DFT results

Q: What does r2SCAN meta-GGA give for tetragonal Pt2RhGa in P4/mmm?
A: The hull distance is 27 meV/atom, the cohesion energy is 5.33 eV atom⁻¹, the total density of states (TDOS) at E_F is 0.66 per eV per atom, the γ_bare is 6.28 mJ/(mol K²), the crystallographic density D_x is 16.06 g/cc and the ΔE_f with SOC is -0.403 eV atom⁻¹.

Task: estimate the r2SCAN meta-GGA result for orthorhombic Ca6Ni2Ag in Immm.
Answer: hull distance 54 meV/atom, cohesion energy 2.82 eV atom⁻¹, total density of states (TDOS) at E_F 0.67 per eV per atom, γ_bare 14.22 mJ/(mol K²) and crystallographic density D_x 3.05 g/cc

Q: What does r2SCAN meta-GGA give for tetragonal Ti4Nb4Sn3 in I4/mmm?
A: The hull distance is 92 meV/atom, the cohesion energy is 5.17 eV atom⁻¹, the total density of states (TDOS) at E_F is 0.94 per eV per atom, the γ_bare is 24.5 mJ/(mol K²), the crystallographic density D_x is 7.53 g/cc and the ΔE_f with SOC is -0.237 eV atom⁻¹.

Task: estimate the r2SCAN meta-GGA result for monoclinic V5Cr5Ge6 in Cm.
Answer: hull distance 6 meV/atom, cohesion energy 4.22 eV atom⁻¹, total density of states (TDOS) at E_F 0.51 per eV per atom, γ_bare 19.4 mJ/(mol K²) and crystallographic density D_x 6.95 g/cc

Q: What does r2SCAN meta-GGA give for cubic MgIrCuSn in F-43m?
A: The hull distance is 106 meV/atom, the cohesion energy is 4.20 eV atom⁻¹, the total density of states (TDOS) at E_F is 0.38 per eV per atom, the γ_bare is 3.56 mJ/(mol K²), the crystallographic density D_x is 10.46 g/cc and the ΔE_f with SOC is -0.183 eV atom⁻¹.

Task: estimate the r2SCAN meta-GGA result for monoclinic Y6C3Te2 in C2/m.
Answer: hull distance 0.0 meV/atom, cohesion energy 5.65 eV atom⁻¹, total density of states (TDOS) at E_F 0.30 per eV per atom, γ_bare 7.7 mJ/(mol K²), crystallographic density D_x 5.30 g/cc and ΔE_f with SOC -0.915 eV atom⁻¹

Task: estimate the r2SCAN meta-GGA result for cubic Ba2NiCuZn6 in Fm-3m.
Answer: hull distance 76 meV/atom, cohesion energy 2.29 eV atom⁻¹, total density of states (TDOS) at E_F 0.57 per eV per atom, γ_bare 13.4 mJ/(mol K²) and crystallographic density D_x 6.11 g/cc

Q: What does r2SCAN meta-GGA give for Ta4Pd in Fmmm?
A: The hull distance is 44 meV/atom, the cohesion energy is 7.31 eV atom⁻¹, the total density of states (TDOS) at E_F is 0.95 per eV per atom, the γ_bare is 11.25 mJ/(mol K²), the crystallographic density D_x is 15.91 g/cc and the ΔE_f with SOC is -0.121 eV atom⁻¹.

Task: estimate the r2SCAN+rVV10 result for YScTe2 in R-3m.
Answer: hull distance 59 meV/atom, cohesion energy 4.80 eV atom⁻¹, total density of states (TDOS) at E_F 0.66 per eV per atom, γ_bare 6.20 mJ/(mol K²), crystallographic density D_x 5.98 g/cc and ΔE_f with SOC -1.402 eV atom⁻¹

Task: estimate the r2SCAN meta-GGA result for monoclinic SrMg9Cu3 in C2/m.
Answer: hull distance 58 meV/atom, cohesion energy 2.26 eV atom⁻¹, total density of states (TDOS) at E_F 0.45 per eV per atom, γ_bare 13.8 mJ/(mol K²) and crystallographic density D_x 3.07 g/cc

Task: estimate the r2SCAN meta-GGA result for tetragonal HfPdAu in P4/nmm.
Answer: hull distance 19 meV/atom, cohesion energy 5.42 eV atom⁻¹, total density of states (TDOS) at E_F 0.31 per eV per atom, γ_bare 2.22 mJ/(mol K²), crystallographic density D_x 15.18 g/cc and ΔE_f with SOC -0.806 eV atom⁻¹

Task: estimate the r2SCAN+rVV10 result for tetragonal La5InS4 in I4/m.
Answer: hull distance 74 meV/atom, cohesion energy 5.64 eV atom⁻¹, total density of states (TDOS) at E_F 0.40 per eV per atom, γ_bare 9.5 mJ/(mol K²) and crystallographic density D_x 5.72 g/cc

Q: What does r2SCAN+rVV10 give for trigonal Rb3Ag2HgCl9 in P-3m1?
A: The hull distance is 20 meV/atom, the cohesion energy is 2.81 eV atom⁻¹, the total density of states (TDOS) at E_F is 0.21 per eV per atom, the γ_bare is 7.5 mJ/(mol K²), the crystallographic density D_x is 4.11 g/cc and the ΔE_f with SOC is -1.382 eV atom⁻¹.

Q: What does r2SCAN meta-GGA give for orthorhombic Ca3Cu2Ge2 in Pbcm?
A: The hull distance is 25 meV/atom, the cohesion energy is 3.62 eV atom⁻¹, the total density of states (TDOS) at E_F is 0.09 per eV per atom, the γ_bare is 1.40 mJ/(mol K²) and the crystallographic density D_x is 4.38 g/cc.

Task: estimate the r2SCAN meta-GGA result for triclinic V2Mo13 in P-1.
Answer: hull distance 1 meV/atom, cohesion energy 5.56 eV atom⁻¹, total density of states (TDOS) at E_F 0.47 per eV per atom, γ_bare 16.5 mJ/(mol K²) and crystallographic density D_x 9.76 g/cc

Q: What does r2SCAN meta-GGA give for tetragonal La2CrPt3As4 in P-4m2?
A: The hull distance is 103 meV/atom, the cohesion energy is 4.97 eV atom⁻¹, the total density of states (TDOS) at E_F is 0.32 per eV per atom, the γ_bare is 7.6 mJ/(mol K²), the crystallographic density D_x is 10.15 g/cc and the ΔE_f with SOC is -0.969 eV atom⁻¹.

Task: estimate the r2SCAN meta-GGA result for tetragonal V2CrGa in P42/mmc.
Answer: hull distance 42 meV/atom, cohesion energy 4.09 eV atom⁻¹, total density of states (TDOS) at E_F 0.43 per eV per atom, γ_bare 4.00 mJ/(mol K²) and crystallographic density D_x 6.68 g/cc

Q: What does r2SCAN meta-GGA give for orthorhombic ZrTiNi in Pnma?
A: The hull distance is 0.0 meV/atom, the cohesion energy is 5.32 eV atom⁻¹, the total density of states (TDOS) at E_F is 0.82 per eV per atom, the γ_bare is 5.79 mJ/(mol K²) and the crystallographic density D_x is 6.50 g/cc.

Task: estimate the r2SCAN meta-GGA result for orthorhombic Nb14IrPt in Cmmm.
Answer: hull distance 43 meV/atom, cohesion energy 6.63 eV atom⁻¹, total density of states (TDOS) at E_F 0.83 per eV per atom, γ_bare 31.2 mJ/(mol K²), crystallographic density D_x 10.02 g/cc and ΔE_f with SOC -0.209 eV atom⁻¹

Q: What does r2SCAN meta-GGA give for LaRu2Ge2B in P4/mmm?
A: The hull distance is 69 meV/atom, the cohesion energy is 5.68 eV atom⁻¹, the total density of states (TDOS) at E_F is 0.43 per eV per atom, the γ_bare is 6.06 mJ/(mol K²) and the crystallographic density D_x is 8.40 g/cc.

Task: estimate the r2SCAN+rVV10 result for trigonal TaHSe in P-3m1.
Answer: hull distance 36 meV/atom, cohesion energy 5.07 eV atom⁻¹, total density of states (TDOS) at E_F 0.15 per eV per atom, γ_bare 1.08 mJ/(mol K²), crystallographic density D_x 9.87 g/cc and ΔE_f with SOC -0.610 eV atom⁻¹

Q: What does r2SCAN meta-GGA give for cubic NaEuTlSn in F-43m?
A: The hull distance is 24 meV/atom, the cohesion energy is 2.61 eV atom⁻¹, the total density of states (TDOS) at E_F is 0.12 per eV per atom, the γ_bare is 1.12 mJ/(mol K²), the crystallographic density D_x is 7.23 g/cc and the ΔE_f with SOC is -0.476 eV atom⁻¹.

Task: estimate the r2SCAN meta-GGA result for hexagonal Nb3Se4 in P63/m.
Answer: hull distance 0.0 meV/atom, cohesion energy 5.23 eV atom⁻¹, total density of states (TDOS) at E_F 0.46 per eV per atom, γ_bare 7.56 mJ/(mol K²) and crystallographic density D_x 6.41 g/cc
Experiment gives Nb3Se4 (P63/m) a Sommerfeld coefficient of 21.42 mJ/(mol K²).

Task: estimate the r2SCAN meta-GGA result for tetragonal Sr2TaNb4O9 in P4/mmm.
Answer: hull distance 8 meV/atom, cohesion energy 6.75 eV atom⁻¹, total density of states (TDOS) at E_F 0.14 per eV per atom, γ_bare 5.3 mJ/(mol K²), crystallographic density D_x 6.98 g/cc and ΔE_f with SOC -2.818 eV atom⁻¹

Q: What does r2SCAN meta-GGA give for orthorhombic Sc5Bi3 in Pnma?
A: The hull distance is 0.0 meV/atom, the cohesion energy is 4.08 eV atom⁻¹, the total density of states (TDOS) at E_F is 0.73 per eV per atom, the γ_bare is 13.68 mJ/(mol K²), the crystallographic density D_x is 7.16 g/cc and the ΔE_f with SOC is -0.679 eV atom⁻¹.

Q: What does r2SCAN meta-GGA give for tetragonal Ce2TcNi3Si4 in P-4m2?
A: The hull distance is 0.0 meV/atom, the cohesion energy is 5.48 eV atom⁻¹, the total density of states (TDOS) at E_F is 0.50 per eV per atom, the γ_bare is 11.8 mJ/(mol K²) and the crystallographic density D_x is 7.02 g/cc.

Task: estimate the r2SCAN meta-GGA result for orthorhombic Ni6Rh5Pt in Immm.
Answer: hull distance 38 meV/atom, cohesion energy 5.06 eV atom⁻¹, total density of states (TDOS) at E_F 1.04 per eV per atom, γ_bare 29.3 mJ/(mol K²), crystallographic density D_x 11.69 g/cc and ΔE_f with SOC 0.008 eV atom⁻¹

Task: estimate the r2SCAN meta-GGA result for rhombohedral Ti3Rh4In in R-3m.
Answer: hull distance 3 meV/atom, cohesion energy 5.57 eV atom⁻¹, total density of states (TDOS) at E_F 0.64 per eV per atom, γ_bare 12.16 mJ/(mol K²) and crystallographic density D_x 9.04 g/cc

Q: What does r2SCAN meta-GGA give for rhombohedral Y2Co14Ga3 in R3m?
A: The hull distance is 40 meV/atom, the cohesion energy is 4.53 eV atom⁻¹, the total density of states (TDOS) at E_F is 0.69 per eV per atom, the γ_bare is 31.0 mJ/(mol K²) and the crystallographic density D_x is 8.07 g/cc.

Q: What does r2SCAN meta-GGA give for tetragonal YPtIn6 in P4/mmm?
A: The hull distance is 148 meV/atom, the cohesion energy is 3.37 eV atom⁻¹, the total density of states (TDOS) at E_F is 0.22 per eV per atom, the γ_bare is 4.08 mJ/(mol K²), the crystallographic density D_x is 8.21 g/cc and the ΔE_f with SOC is -0.349 eV atom⁻¹.

Q: What does r2SCAN meta-GGA give for tetragonal Ta4NbW5 in P4/mmm?
A: The hull distance is 16 meV/atom, the cohesion energy is 7.89 eV atom⁻¹, the total density of states (TDOS) at E_F is 0.74 per eV per atom, the γ_bare is 17.5 mJ/(mol K²), the crystallographic density D_x is 17.15 g/cc and the ΔE_f with SOC is -0.082 eV atom⁻¹.

Task: estimate the r2SCAN meta-GGA result for orthorhombic Hf2FeSi in Cmcm.
Answer: hull distance 127 meV/atom, cohesion energy 6.02 eV atom⁻¹, total density of states (TDOS) at E_F 0.45 per eV per atom, γ_bare 4.28 mJ/(mol K²), crystallographic density D_x 11.15 g/cc and ΔE_f with SOC -0.515 eV atom⁻¹